DFT-r2SCAN gives Au1 La1 Pt1 Y1 (No. 38) a bare conduction-electron plasma energy Ep of 4.34 eV, a minimum principal-axis bare plasma energy ħω_p,min of 3.40 eV, a lowest plasmon excitation energy of 5.49 eV, a localized surface plasmon resonance quality factor −ε1/ε2 at 633 nm of 0.27, a percentage of solar radiation absorbed by an opaque slab of 43 % and a light transmittance τv of a 10 nm layer of 43 %.